Simulation summary

According to r2SCAN+rVV10, C16H28Cl6MnN4 (P-1) has an effective mass mn* for electrons 10° away from [110] of 1.5 m_e, an electron mass 19° off the a-axis of 7.2 m_e and an effective mass of electrons along the ab-plane normal of 43 m_e.

At the r2SCAN+rVV10 level, Al0.5Si0.5OxNy glass (N/(N+O) = 0.38) (remark: a learned potential made the glass; this method failed its lab check; its conductivities tend to be low) shows an AF thermal conductivity at 100 K of 0.501 W/(m K), an AF thermal conductivity at 150 K of 0.783 W/(m K), an AF thermal conductivity at 200 K of 0.995 W/(m K), an AF thermal conductivity at 250 K of 1.15 W/(m K), an AF thermal conductivity at 400 K of 1.42 W/(m K) and an AF thermal conductivity at 500 K of 1.51 W/(m K).

At the PBEsol level, Ti3YN4 (P6_3/mmc) (in the unit cell of YHf3N4) shows a bulk elastic modulus of 125 GPa.

At the r2SCAN level, Ta4Hf4Ba3O21 (P3c1) shows a cell volume per atom of 14.2 Å³/atom.